Simulation summary

Within r²SCAN + spin-orbit coupling, mobile holes (h⁺) in Ca2MgWN4 [No. 31] is found to have a largest ratio of power factor to scattering time at 300 K of 7.1 ×10¹⁰ W/(m K² s), a largest ratio of power factor to scattering time at 600 K of 15 ×10¹⁰ W/(m K² s) and a largest ratio of power factor to scattering time at 900 K of 19 ×10¹⁰ W/(m K² s).

Within G₀W₀@r²SCAN, MgBe2N2 [P-3m1] is found to have a calculated direct bandgap Eg,dir (G0W0 with SOC) of 7.38 eV and a calculated difference between the direct and fundamental band gaps (G0W0+SOC) of 1.16 eV.